First-principles data

Zn2Nd [Imma, No. 74]; PBEsol, harmonic; ω_max (PBEsol phonons): 191 cm^-1; PBEsol minimum phonon frequency ω_min (negative if imaginary, otherwise set to 0): 0 cm^-1; PBEsol frequency of the lowest zone-center optical mode (imaginary given as negative): 66 cm^-1; Zn-projected mean phonon frequency from PBEsol: 131 cm^-1; PBEsol rms displacement of Zn along one axis at 298 K: 0.103 angstrom; PBEsol rms displacement of Zn along one axis at 0 K: 0.0474 angstrom
CoCaSi [P4/nmm, No. 129]; r2SCAN+rVV10; formation enthalpy: -0.5 eV/atom
CrFe2O3F3 [R-3, No. 148]; r2SCAN+U; density: 4.31 g/cm^3; decomposition energy ΔEd (compound minus competing phases): 58 meV per atom
ordered Zr0.5Hf0.5NbN2 [P-6m2, No. 187]; PET-OMAD-S (machine-learned potential); min. optical phonon freq. at Γ (imag. as negative): 98.18 cm^-1
ScCa2N2 [P-3m1, No. 164]; GGA-PBEsol; V/N: 17 Å³/atom
TaTl3S4 [I-43m, No. 217]; r²SCAN; density: 6.59 g/cm^3; decomposition energy ΔEd (compound minus competing phases): -54 meV per atom; E_coh per atom: 4.07 eV/atom
PdSr2Se3 [Immm, No. 71]; SevenNet-l3i5 (machine-learned potential); min. optical phonon freq. at Γ (imag. as negative): -25.77 cm^-1
ZrGeSi [Cmcm, No. 63]; r²SCAN; density: 6.06 g/cm^3; decomposition energy ΔEd (compound minus competing phases): 9 meV per atom; E_coh per atom: 5.39 eV/atom; total DOS at the Fermi energy: 0.20 per eV per atom
KCaO3(O2)2 [C2]; r²SCAN; formation enthalpy: -1.0 eV/atom
ordered Sn0.25Si0.75 [P3m1, No. 156], constrained to the GeSi3 lattice; r²SCAN; average nearest-neighbor distance: 2.325 angstrom; ⟨d⟩ from the Sn site to its 4 NNs: 2.451 angstrom
Al2SrSe2S2 [C2, No. 5]; HSE; calculated Eg (direct): 4.49 eV; density: 3.40 g/cm^3
Ga3Ru2Ni [P-3m1, No. 164]; PET-OMAD-S (machine-learned potential); V/N: 13 Å³/atom